Nb3Te2Se4 (P3m1); r²SCAN+rVV10; energy above hull: 47 meV/atom; cohesive energy: 4.84 eV/atom; states at Fermi level: 0.45 per eV per atom; unenhanced Sommerfeld coefficient: 9.54 mJ/(mol K²); density: 6.30 g/cm³; formation energy with spin-orbit coupling: -0.820 eV/atom
orthorhombic NbNiRuPt (Pmmm, No. 47); r2SCAN; energy above hull: 17 meV/atom; cohesive energy: 6.21 eV/atom; states at Fermi level: 0.38 per eV per atom; unenhanced Sommerfeld coefficient: 3.56 mJ/(mol K²); density: 13.18 g/cm³; formation energy with spin-orbit coupling: -0.443 eV/atom